Simulation summary

Compound  Space group  Case  Theory  Electronic heat capacity coefficient γ [mJ/(mol K²)]
tetragonal Ir5Ni  P4/mmm, No. 123  -2% biaxial strain in the (110) plane  PBEsol+DMFT  14.328
rhombohedral TaMo2N3  R32, No. 155  -  PBEsol+DMFT  8.664
tetragonal Ti3Ni2Ga  P4/mmm, No. 123  on the lattice of Sc3Ni2Ga  PBEsol+DMFT  38.160
tetragonal Pb2RuTaO6  P4/mmm, No. 123  -2% biaxial strain in the (110) plane  PBEsol+DMFT  23.64
orthorhombic Nb2Fe3Pt3  Pmmm, No. 47  -  PBEsol+DMFT  65.104
RuOCl2  Immm  at 4 GPa  PBEsol+DMFT  2.908
cubic AgNiSn  F-43m, No. 216  -  PBEsol+DMFT  4.368
tetragonal Zr2Nb  I4/mmm, No. 139  -  PBEsol+DMFT  12.579
monoclinic Rh4Co  C2/m, No. 12  -  PBEsol+DMFT  31.525
orthorhombic CrRh  Pmma, No. 51  -  PBEsol+DMFT  6.784
HfNi4S4  I-42m  -  PBEsol+DMFT  59.409
V3N2  R-3c  (0001) surface, 7.1 Å film  PBEsol+DMFT  17.760
tetragonal NdCoAsO  P4/nmm, No. 129  -  PBEsol+DMFT  11.936
CoNiPd2  P-6m2  -  PBEsol+DMFT  127.44
tetragonal Hf2Ir2Co2InGa  P-4m2, No. 115  P-4m2 order with 33% unlike pairs  PBEsol+DMFT  21.088
tetragonal TiAu2  I4/mmm, No. 139  -  PBEsol+DMFT  6.819
orthorhombic IrCo6Ni5  Cmmm, No. 65  +3% uniaxial strain along [001]  PBEsol+DMFT  259.8
orthorhombic LaRuRh  Imma, No. 74  -  PBEsol+DMFT  6.183
orthorhombic MoPd4Ag  Pmmm, No. 47  -1.2% biaxial strain in the (010) plane  PBEsol+DMFT  9.000
HfZr2VS8  C222  -  PBEsol+DMFT  37.33
Ti3RuCoCu  I4/mmm  +1.5% biaxial strain in the (001) plane, other dimensions held  PBEsol+DMFT  23.388
orthorhombic TaMn2AlB4  Pmmm, No. 47  -  PBEsol+DMFT  51.056
Ir4Co4Si3Ge  Pm  -  PBEsol+DMFT  40.76
L12 Ni3Ge  Pm-3m  -  PBEsol+DMFT  7.856
hexagonal Co3Mo  P63/mmc, No. 194  on the lattice of Co3Ni  PBEsol+DMFT  14.564
LaNiCuSi2  -  (100) film, about 8 Å thick (on the ordered crystal's own axes)  PBEsol+DMFT  9.530
CoNi5  P4/mmm  +1% biaxial strain in the (001) plane  PBEsol+DMFT  121.14
tetragonal YNiAl5  P4/mmm, No. 123  -  PBEsol+DMFT  4.809
tetragonal MnSi2  I4/mmm, No. 139  (001) facet, 14.6 Å film  PBEsol+DMFT  21.195
tetragonal MoIr2Co  I4/mmm, No. 139  (100) facet, 5.7 Å film  PBEsol+DMFT  40.64
orthorhombic Pt3Ni3Cd2  Pmmm, No. 47  -  PBEsol+DMFT  77.512
trigonal WMo2S2Te4  P3m1, No. 156  +1% uniaxial strain along [11-20]  PBEsol+DMFT  1.593